DFT results

| Compound | Symmetry | Method | Remark | Result |
|---|---|---|---|---|
| VCu7 | #225 | r2SCAN | - | E_form 0.11 eV per atom |
| CuMg14AlO16 | #123 | r2SCAN | - | 298 K rms displacement ⟨u_c²⟩^(1/2) of oxygen atoms 0.066 angstrom; O RMS displacement ⊥ c at 298 K 0.065 angstrom |
| KNaWO2F4 | #129 | r2SCAN | - | distance to the convex hull 148 meV/atom; cohesive energy (E_coh) 4.83 eV per atom; D_calc 3.98 g/cm^3; heat of formation with spin-orbit effects included -2.699 eV per atom |
| ZnBeTe2 | #8 | r2SCAN+rVV10 and r2SCAN | - | elastic stiffness C44 30.7 GPa; elastic stiffness C55 37.3 GPa; elastic stiffness C66 27.2 GPa; elastic stiffness C15 11.8 GPa; elastic stiffness C25 -4.7 GPa; elastic stiffness C35 -3.5 GPa |
| a-Nb0.6Si0.4O2.3 on 4H-SiC | - | dielectric-dependent PBE0 | a learned potential made the glass | calculated energy gap of the insulator 6.138 eV |
| AgNi2S4 | #227 | HSE06 | - | calculated band gap in one spin channel 1.59 eV |
| amorphous Si67Ge26Al7 oxide | - | r2SCAN+rVV10 | a learned potential made the glass | material density 2.614 g/cm^3; E-modulus 60.603 GPa; ⟨CN_cation⟩ 4.000; average bond length d_avg 1.660 angstrom; energy of formation -2.645 eV per atom |
| Au2CuZn | #123 | PBEsol | - | frequency of the lowest Γ-point optical mode (negative values denote imaginary frequencies) 73.64 cm⁻¹ |
| CrCmOS2 | #12 | r2SCAN | - | O-site V_zz 3.26 ×10²¹ V/m²; electric field gradient asymmetry η at the oxygen nucleus 0.18; modulus of the oxygen nuclear quadrupole coupling e²Qq/h 2.02 MHz; maximum oxygen nuclear quadrupole resonance (NQR) frequency 0.601 MHz |
| P2TeO6F2 | #147 | HSE06 | - | calculated smallest valence-to-conduction band separation at the same k-point 5.07 eV; calculated band gap including spin-orbit coupling 4.67 eV; calculated E_g^dir (with SOC) 4.67 eV |
| monolayer MoSSe (S side down) on Zn(10-10) | - | r2SCAN+rVV10 | - | VL shift on addition of the two-dimensional layer -0.317 eV |
| Rb3Cu3P2 | #166 | r2SCAN + spin-orbit coupling | - | valence-band spin splitting 0.00 meV; α (VB spin splitting) 0.00 eV Å; SOC-induced conduction-band spin splitting 0.00 meV; SOC-induced spin-splitting parameter α (conduction band) 0.00 eV Å |
| ZnGa6SiN8 | #111 | GFN1-xTB (tight binding) | - | frequency of the lowest Γ-point optical mode (negative values denote imaginary frequencies) 70.96 cm⁻¹ |
| CsNb16Si4Te8Se8 | #83 | r2SCAN+rVV10 | - | net magnetic moment μ 0.00 μB/atom |
| Re2OF8 | #12 | r2SCAN+rVV10 | - | E_form -2.19 eV per atom |
| Pd4InGe(001) slab | #26 | r2SCAN | - | surface energy σ 1.30 J/m2 |